SbGaS2Se in No. 8 by DFT (r2SCAN) -> unit cell volume 295.7 Å³, number of formula units Z 2, volume per atom 29.57 Å³
MnAl2O5 in No. 9 by hybrid DFT (HSE06) -> unit cell volume 286.1 Å³, number of formula units Z 4
Ti3Mo3CN5 in No. 156 by DFT (r2SCAN) -> unit cell volume 118.7 Å³, number of atoms in the cell 12, volume per atom 9.894 Å³
h-MnInO3 in No. 185 by r2SCAN+U -> unit cell volume (Z = 6) 347.4 Å³
NaNb2O5 in Cmmm by DFT (PBEsol) -> unit cell volume 194.0 Å³, number of atoms in the cell 16
Bi2S3 in No. 166 by r2SCANh -> unit cell volume (hexagonal axes, 15 atoms) 410.1 Å³
Sr2As2O3Se2 in C2 by DFT (r2SCAN) -> unit cell volume 378.2 Å³, number of atoms in the cell 18
TaWMo2P4 in P-6m2 by DFT (PBEsol) -> unit cell volume (8 atoms) 142.2 Å³
TmNi2Si2 in No. 139 by DFT (PBE) -> unit cell volume (10 atoms) 150.0 Å³, volume per atom 15.00 Å³
Ba6Zn2HgIn3 in No. 71 by DFT (PBEsol) -> unit cell volume (Z = 2) 832.9 Å³
Ta4Mo in No. 166 by hybrid DFT (HSE06) -> unit cell volume (hexagonal axes) 261.9 Å³, number of formula units Z 3
Ta4Ge3 in No. 12 by revPBE -> unit cell volume (14 atoms) 254.9 Å³